DFT results

HfCu6Sb in P4/mmm by r2SCAN -> unit cell volume (8 atoms) 113.6 Å³
Sr3RuSb2O6 in P-3m1 by PBEsol -> unit cell volume (12 atoms) 181.4 Å³